Computed values

Compound	Space group	Theory	Stiffness matrix element C24 [GPa]	Stiffness matrix element C25 [GPa]	Stiffness matrix element C26 [GPa]	Stiffness matrix element C34 [GPa]	Stiffness matrix element C35 [GPa]	Stiffness matrix element C36 [GPa]
YMo₁₆O₄₄	P1, #1	r²SCAN+U	-4.2	-0.5	0.3	-1.5	0.5	0.7